Task: estimate the hybrid DFT (HSE06) result for monoclinic Ag2CuBa3O6 (No. 12).
Answer: unit cell volume (Z = 2) 389.2 Å³

Q: What does DFT (r2SCAN) give for Mg3HfPd4 (P4/mmm)?
A: The conventional cell volume is 132.0 Å³, the number of atoms in the cell is 8 and the volume per atom is 16.50 Å³.

Q: What does rev-vdW-DF2 give for cubic Al2Ba (No. 227)?
A: The cell volume is 623.9 Å³ and the number of atoms in the cell is 24.

Task: estimate the DFT (r2SCAN) result for orthorhombic GaPd2Mg2 (No. 71).
Answer: unit-cell volume 173.3 Å³ and number of atoms in the cell 10

Q: What does DFT (LDA) give for Ge3Si3N8 (C2)?
A: The unit cell volume (28 atoms) is 287.1 Å³.

Task: estimate the hybrid DFT (HSE06) result for monoclinic RhCoTa (No. 12).
Answer: unit cell volume (12 atoms) 163.5 Å³ and volume per atom 13.62 Å³

Task: estimate the PET-OMat-S (machine-learned potential) result for monoclinic VHfN2F2 (No. 6).
Answer: volume of the unit cell 74.09 Å³, number of atoms in the cell 6 and volume per atom 12.35 Å³

Q: What does EAM (force field) give for orthorhombic Ag2Au3 (No. 71)?
A: The cell volume V is 168.8 Å³ and the number of formula units Z is 2.